Calculated properties

- Tb4Pt3Zn in Pmm2, neutral Zn vacancy: r²SCAN (remark: 4f moments left out) change of the net moment by a vacancy 0.00 μB
- ordered Cd₀.₈Zn₀.₂Te in R3m, #160, Va(Cd)[0] center: r²SCAN+rVV10 change of the net moment by a vacancy 0.00 μB
- CuMgInTe3 in C2221, neutral Te vacancy: HSE06 change of the net moment by a vacancy 0.00 μB
- Li2NiO2 in P-3m1, neutral O vacancy: r²SCAN+U change of the net moment by a vacancy 0.00 μB
- holmium platinum telluride Ho₅Pt₂Te₂ in Cmcm, #63, Va(Pt)[0] center: r²SCAN (remark: 4f moments left out) change of the net moment by a vacancy 0.00 μB
- indium hafnium sulfide In₂HfS₃ in P2₁/m, #11, Va(In)[0] center: r²SCAN+rVV10 change of the net moment by a vacancy 0.00 μB
- InSbSe in Pm, #6, Va(In)[0] center: r²SCAN+rVV10 change of the net moment by a vacancy 0.00 μB